* Cd3HgS3Te in P3m1, lattice parameters set to HgMg3S3Te values: MACE-MPA-0 (machine-learned potential) elastic constant C44 7.20 GPa, Poisson's ratio (Hill average) 0.437, longitudinal speed of sound in a polycrystal 3.470 km/s, transverse speed of sound in a polycrystal 1.164 km/s, elastic Debye temperature 131.5 K
* Al2CO in I-42d: r2SCAN (remark: signs depend on the cell's orientation) piezoelectric stress coefficient (e14) -0.21 C/m², piezoelectric stress coefficient (e36) -0.16 C/m²
* Bi3(TeO6)(BO3) in P63: HSE06 calculated band gap 4.1 eV
* NaC2N3 in P2_1/c: r2SCAN hole mass (at 3° from a) 4.1 m_e, hole mass (at 3° from the normal to the ab plane) 35 m_e
* NpNa2CsO5 in Immm: r2SCAN distance to the next valence band 0.27 eV
* Zn2Ca in Fd-3m: r2SCAN reflectance (450 nm) 77 %, reflectance (550 nm) 68 %, reflectance (633 nm) 83 %, reflectance (650 nm) 83 %
* Pt3MnSe8 in C2/m: PBEsol+DMFT largest lasting moment of a d shell in the paramagnet 3.484 μB, largest instantaneous moment of a d shell 3.677 μB
* C10H10ClNO4 in P2_1/m: r2SCAN+rVV10 field gradient Vzz (N) 2.78 ×10²¹ V/m², field gradient's asymmetry (N) 0.79, quadrupole coupling size (N) 1.37 MHz, highest NQR line (N) 1.30 MHz, field gradient Vzz (Cl) 35.0 ×10²¹ V/m², field gradient's asymmetry (Cl) 0.10
* Ba4Nb2O9 in P63/m, Sn substituting for Nb, 1 in 4: N12 net spin moment of the cell 1.001 μB, largest spin moment on one atom 0.171 μB
* Al0.5Ca0.34B0.16O0.69N0.42 glass: r2SCAN+rVV10 (remark: a learned potential made the glass) mean Born charge (Al) 2.52 e, mean Born charge (B) 1.59 e, mean Born charge (Ca) 2.35 e, mean Born charge (N) -2.22 e, mean Born charge (O) -2.00 e
* C14H12Br2O2 in C2/c: r2SCAN+rVV10 energy above hull 233 meV/atom, cohesive energy 4.93 eV/atom, density 1.91 g/cm³
* Ga5InZn2Li2As8 in Pmm2: PBEsol net moment 0.0 μB/atom
* β-ZnP2 in P21/c, holes: r2SCAN + SOC (remark: The undoped crystal's own electrons and holes change the coefficient by 10 μV/K or more up to 10¹⁸ per cm³ at 900 K, and the second set's often at heavier doping and lower temperature too. Those values hang on the gap, and on giving electrons and holes the same relaxation time. r2SCAN usually makes a gap too narrow. HSE06 gives these bands a gap of 1.45 eV) Seebeck coefficient at 600 K (doping 1e+18 per cm³) 587 μV/K, Seebeck coefficient at 600 K (doping 1e+19 per cm³) 390 μV/K, Seebeck coefficient at 600 K (doping 1e+20 per cm³) 200 μV/K, Seebeck coefficient at 600 K (doping 1e+21 per cm³) 64 μV/K
* SbP3O9 in C222_1: r2SCAN (remark: signs depend on the cell's orientation) second-harmonic coefficient (d14) -0.40 pm/V
* Mg2BN2Br in C2/c, (0 0 1) face, d_slab = 12.2 Å: PET-MAD-S 1.6 (machine-learned potential) surface energy 0.6 J/m2
* Ni6Cu5Sb in P2/m: r2SCAN electrons per atom (filled shells, Sb 5p) 3.6, band centre from the Fermi level (filled shells, Sb 5p) -5.43 eV
* Ge41S31As28 glass: r2SCAN with HSE06's shift (remark: a learned potential made the glass) refractive index at 1550 nm 3.926
* Hg3Zn2SeTe4 in Immm: PBEsol energy of formation -0.1 eV/atom
* InMo3C2 in P6_3/mmc: HSE06 calculated band gap 0.0 eV
* defect chalcopyrite Ga2HgSe4: r2SCAN + SOC undoped conductivity over relaxation time (a, 900 K) 0.0015 ×10¹⁸ per Ω m s, undoped conductivity over relaxation time (c, 900 K) 0.00098 ×10¹⁸ per Ω m s
* GaPtScSi in Amm2: r2SCAN states at Fermi level with spin-orbit coupling 0.27 per eV per atom
* GaLa5Se4 in I4/m, S(Se) defect, site fraction 1/12: BEEF-vdW density of states within about 0.4 eV of the Fermi level 0.591 states/eV per atom
* Mg11Sr3 in Immm: r2SCAN mean Bader charge (Sr) 1.25 e, mean Bader charge (Mg) -0.34 e
* Sn5Ni10P3 in P-1: r2SCAN states at Fermi level with spin-orbit coupling 0.39 per eV per atom